First-principles data

According to r2SCAN+rVV10, C2H3KN8O2 in #2 has a constant-volume heat capacity at 50 K of 43 J/(mol K), a constant-volume heat capacity at 100 K of 91 J/(mol K), a constant-volume heat capacity at 200 K of 142 J/(mol K), a constant-volume heat capacity at 298 K of 186 J/(mol K), a constant-volume heat capacity at 600 K of 282 J/(mol K) and a constant-volume heat capacity at 1000 K of 336 J/(mol K).
At the r2SCAN level, Ba5Rh2O9 in P321 shows a constant-volume heat capacity at 50 K of 91 J/(mol K), a constant-volume heat capacity at 100 K of 182 J/(mol K), a constant-volume heat capacity at 200 K of 294 J/(mol K), a constant-volume heat capacity at 298 K of 342 J/(mol K), a constant-volume heat capacity at 600 K of 382 J/(mol K) and a constant-volume heat capacity at 1000 K of 394 J/(mol K).
At the r2SCAN level, Ba2ZnSbO6 in R-3m shows a constant-volume heat capacity at 50 K of 53 J/(mol K), a constant-volume heat capacity at 100 K of 111 J/(mol K), a constant-volume heat capacity at 200 K of 177 J/(mol K), a constant-volume heat capacity at 298 K of 208 J/(mol K), a constant-volume heat capacity at 600 K of 237 J/(mol K) and a constant-volume heat capacity at 1000 K of 245 J/(mol K).
According to r2SCAN+U, stibivanite-2O (VSb2O5) has a constant-volume heat capacity at 50 K of 34.4 J/(mol K), a constant-volume heat capacity at 100 K of 72.8 J/(mol K), a constant-volume heat capacity at 200 K of 124.0 J/(mol K), a constant-volume heat capacity at 298 K of 152.8 J/(mol K), a constant-volume heat capacity at 600 K of 184.0 J/(mol K) and a constant-volume heat capacity at 1000 K of 193.6 J/(mol K).